Simulation summary

When Hf$_{2}$Ir$_{5}$GaB$_{2}$ (P4/mbm, #127) is calculated with r2SCAN, the Fermi-level density of states g(E$_{F}$) in the presence of SOC is 0.31 per eV per atom.

We ran r2SCAN on TiVRhGa (F$\bar{4}$3m, #216) and found that its opposite-spin valence band edge below the VBM is 0.69 eV and its spin splitting between the conduction band edges is 0.13 eV.

When Au$_{2}$Sb$_{3}$Xe$_{2}$F$_{19}$ (P$\bar{1}$, #2) is calculated with r²SCAN+rVV10, the electric field gradient (EFG) V$_{zz}$ at xenon nuclei is 86.8 ×10²¹ V/m², the asymmetry parameter η of the Xe EFG tensor is 0.06, the magnitude of C$_{Q}$(Xe) is 239 MHz and the Xe NQR frequency ν$_{NQR}$ (highest line) is 120 MHz.

When Hf$_{3}$Zr$_{2}$Ge$_{4}$ (P2$_{1}$/c, #14) is calculated with r2SCAN, the average Bader volume of Hf is 15.1 Å^3, the average Bader volume of Zr is 16.3 Å^3 and the average Bader volume of Ge is 22.9 Å^3.

We ran r²SCAN+U on KMgPuBr$_{6}$ (P$\bar{3}$1c, #163) and found that its magnetization is 0.18 T.

When the (110) MnPd$_{4}$Al$_{5}$ surface (P4/mmm, #123) (film 8.5 angstroms in thickness) is calculated with PET-OMat-S (machine-learned potential), the surface energy σ is 1.21 J m-2.

When AuTe2I (Pmma, orthorhombic) is calculated with r²SCAN+rVV10, the average Bader volume of Au is 23.4 Å^3, the average Bader volume of Te is 29.7 Å^3 and the average Bader volume of I is 41.1 Å^3.

We ran r2SCAN on the (0001) LuAuSi surface (P$\bar{6}$m2, #187) (terminated by Lu over Au) and found that its work function φ is 3.24 eV.

We ran r2SCAN on Ba$_{3}$Ag$_{3}$Au$_{2}$ (Cmcm, #63) and found that its orbital-resolved DOS at E$_{F}$ for Ba 5d (eV⁻¹ per Ba atom) is 0.66, its orbital-resolved DOS at E$_{F}$ for Ag 4d (eV⁻¹ per Ag atom) is 0.024 and its orbital-resolved DOS at E$_{F}$ for Au 5d (eV⁻¹ per Au atom) is 0.041.

We ran r²SCANh on Ba$_{2}$NH (R$\bar{3}$m, #166) (remark: without LO-TO splitting) and found that its highest Γ-point phonon frequency is 678 1/cm.

We ran r2SCAN on a dilute Nb solute in TiVMn2 (P4/mmm) (remark: it replaces Ti) and found that its solution energy E$_{sol}$ at solute saturation is 0.27 eV, its relaxation volume ΔV$_{rel}$ is 2.9 Å³ per solute atom and its solute magnetic moment is -0.8 Bohr magnetons.

We ran r2SCAN on NbNi$_{5}$Pt$_{6}$ (Cmmm, #65) and found that its average Bader volume of Nb is 11.2 Å^3, its average Bader volume of Ni is 10.3 Å^3 and its average Bader volume of Pt is 16.7 Å^3.

When Cs$_{3}$La$_{3}$TeS$_{5}$ (Cm, #8) is calculated with r2SCAN, the V/N is 34.7 A^3/atom.

When ScCu$_{4}$Zn$_{2}$ (I4/mmm, #139) is calculated with r2SCAN, the L* value is 82, the CIELAB a* (+ red, − green) is 4, the CIELAB b* is 13 and the CIE 1976 a,b chroma is 13.

When interstitial F (F$_{\mathrm{i}}$) in amorphous Ta$_{2}$O$_{5}$ (⟨…⟩ over sites) is calculated with r2SCAN (remark: the same calculation in HSE06 failed its lab check; a learned potential made the glass), the charge-state transition level (0/−) referenced to the VBM is 0.24 eV.

When Al$_{3}$GaP$_{2}$AsSb (Pmm2, #25) is calculated with PBEsol, the G$_{H}$ is 39.63 GPa, the E$_{VRH}$ is 100.4 GPa, the ω$_{max}$(Γ) of the simulation cell is 403.3 1/cm, the mixing energy relative to Ga$_{4}$P$_{2}$AsSb and Al$_{4}$P$_{2}$AsSb in the Pmm2 structure is 11.55 meV atom⁻¹, the ν$_{VRH}$ is 0.267 and the Vickers hardness (empirical model) is 5.984 GPa.